DFT results

Li3Ru17 (P-6m2) by r2SCAN -> total spin moment 0.00 μB/formula unit
Os4FeGa5 (P4/mmm) by MGGAC (remark: another spin order may be lower) -> net magnetic moment per f.u. 2.71 Bohr magnetons
rhombohedral IrLa3O6 (No. 167) by HSE06 -> total spin moment per formula unit 0.00 μB
trigonal Nb2SrBa3O9 (No. 150) by r2SCAN -> total magnetic moment 0.00 μB per formula unit
Na2Mn2C12O12·2H2O (P21/c) by r2SCAN -> total spin moment 0.00 μB/formula unit
rhombohedral Ru2ScLaO6 (No. 146) by LDA (remark: another spin order may be lower) -> total spin moment per formula unit 1.43 μB
Co3Ag4Cu (P2/m) by PBEsol (remark: another spin order may be lower) -> net magnetic moment 4.98 μB per formula unit
Ti11Co4Pt9 (P2/m) by r2SCAN -> magnetic moment 2.26 μB per formula unit
TiCoNiAl (P4mm) by LDA -> magnetic moment 0.00 μB/formula unit
monoclinic AgBO2 (No. 9) by HSE06 -> net magnetic moment per f.u. 0.00 Bohr magnetons
tetragonal Al2CuRe2 (No. 139) by r2SCAN -> magnetic moment 0.00 μB/formula unit
monoclinic LiSbSe2 (No. 15) by r2SCAN+rVV10 -> total magnetic moment 0.00 μB per formula unit